Calculations on the (11-20) facet of rhombohedral Pb3MgS4 (space group R-3m, no. 166) (10.1 Å slab) with HSE06 yield a surface electron affinity of 3.7 eV.
Calculations on the (001) facet of orthorhombic ordered ZrSe0.5S1.5 (space group Pmn21, no. 31) (terminated by 2 S, with 2 Zr beneath, from the bulk band edges) with HSE06 yield a surface electron affinity of 5.0 eV.
With HSE06, we obtain for the (011) surface of C6H3B3F9K3 (space group P-1) (ending in F over F, half a plane of K, BF, H and F, from the bulk band edges) a surface electron affinity of 1.5 eV.
Calculations on the (100) facet of orthorhombic YOF (space group Pnma, no. 62) (O-terminated, with Y beneath, from the bulk band edges) with r2SCAN yield a surface electron affinity of -0.1 eV.
Calculations on the (11-20) facet of trigonal WPdSrO6 (space group P312, no. 149) (O-terminated, with O beneath, from the bulk band edges) with r2SCAN yield a surface electron affinity of 5.1 eV.
Calculations on the (100) facet of cubic ordered Mg0.75Hg0.25Se (space group P-43m, no. 215) (terminated by Mg (out of MgHg), with 2 Se beneath, from the bulk band edges) with r2SCAN+rVV10 yield a surface electron affinity of 4.0 eV.
With HSE06, we obtain for the (001) facet of monoclinic RhPtCa2O6 (space group C2/m, no. 12) (O-terminated, with Pt beneath, from the bulk band edges) a surface electron affinity of 6.0 eV.
Calculations on the (001) surface of BaCoS2 (space group P-1) (ending in BaCoS2 over BaCoS2, pattern: 2 of 2 that end so, from the bulk band edges) with r2SCAN yield a surface electron affinity of 3.7 eV.
Calculations on the (20-3) facet of monoclinic ordered Rb0.5Na0.5Li3SiO4 (space group C2/m, no. 12) (terminated by Li (out of Li2Si), with Rb0.5O2 (out of RbNaLi2O6), O, LiSi (out of Li2Si), Li (out of Li2Si), Rb0.5NaLi2O4 (out of RbNaLi2O6), O, LiSi (out of Li2Si) and Li2Si beneath, from the bulk band edges) with r2SCAN yield a surface electron affinity of -0.6 eV.
With HSE06, we obtain for the (0001) facet of rhombohedral In6TeO12 (space group R-3, no. 148) (terminated by 3 O, with 3 O and 3 In beneath, from the bulk band edges) a surface electron affinity of 5.2 eV.
Calculations on the (110) facet of cubic Ba3P2 (space group Ia-3, no. 206) (Ba2P-terminated, with Ba beneath, from the bulk band edges) with r2SCAN+rVV10 yield a surface electron affinity of 1.9 eV.
Calculations on the (10-11) facet of rhombohedral IrCaSr3O6 (space group R-3c, no. 167) (Sr-terminated, with O beneath, from the bulk band edges) with r2SCAN yield a surface electron affinity of 3.0 eV.
With HSE06, we obtain for the (110) facet of tetragonal AlAg2AsSe4 (space group I-4, no. 82) (Se-terminated, with AgAs beneath, from the bulk band edges) a surface electron affinity of 4.1 eV.
Calculations on the (100) facet of α-NbO2 (space group I41/a, no. 88) (O-terminated, with O and Nb beneath, from the bulk band edges) with r2SCAN yield a surface electron affinity of 3.8 eV.
With HSE06, we obtain for the (100) surface of LaRuAsO (space group P4/nmm) (4.1 Å film) a surface electron affinity of 3.8 eV.
Calculations on the (110) facet of monoclinic ordered BeSiAs1.5P0.5 (space group C2, no. 5) (terminated by a half-occupied layer of As, with Be beneath, from the bulk band edges) with r2SCAN yield a surface electron affinity of 3.7 eV.